Compound & Space group & Functional & Remark & Total energy with respect to the I-42d structure [meV per atom] \\
\hline
zinc germanium diarsenide & P-4m2, #115 & LDA & doubtful: it includes the strain energy of another functional's geometry & 22.56 \\